Ba6Pt2Se (R3) | r²SCAN | calculated Eg^SOC: 0.00 eV
Mn3FeGe3 (Pmma) | r²SCAN | V/N: 14.7 Å³/atom